Calculated properties

Compound, Space group, Functional, DOS at the Fermi level [per eV per atom]
AuRh4Sn3Sr2, P-4m2, DFT (r2SCAN), 0.41
In, Fmmm, DFT (r2SCAN), 0.45
Ge4La2Rh3Ru, P-4m2, DFT (r2SCAN), 0.38
MoV4W5, C2/m, DFT (r2SCAN), 0.63
ZrNiRhIr, Pmmm, DFT (r2SCAN), 0.80
CaNi9Zn2, P4/mbm, DFT (r2SCAN), 0.60
NiO6PbTl2, C2, r2SCAN+U, 0.036
Nb3Se5, P1, DFT (r2SCAN), 0.10
AlGaPtRh, P4mm, DFT (r2SCAN), 0.38
MnAuTe4, C2/m, r2SCAN+rVV10, 0.38
GaNi4Ti, C2/m, DFT (r2SCAN), 0.54
SiZr2, Pnma, DFT (r2SCAN), 0.73
L12 Rh3Ta, -, DFT (r2SCAN), 0.47
Fe3Ir12Ru, P4/mmm, DFT (r2SCAN), 0.80
Ag4Sc3Si4, Immm, DFT (r2SCAN), 0.24
Al3Mg4, P6/mmm, DFT (r2SCAN), 0.43
IrLa4Si, P2_1/m, DFT (r2SCAN), 0.94
La2Rh3AuSn4, P-4m2, DFT (r2SCAN), 0.66
GeLaNi2P, P4/nmm, DFT (r2SCAN), 0.48
FePd12Ga3, P4/mmm, DFT (r2SCAN), 0.75
LaY14In, Amm2, DFT (r2SCAN), 0.89
NbWRhIr, I-4m2, DFT (r2SCAN), 0.67
Cu4Ga3MgY2, P-4m2, DFT (r2SCAN), 0.55
F9K3Na2Tl, P-3m1, DFT (r2SCAN), 0.69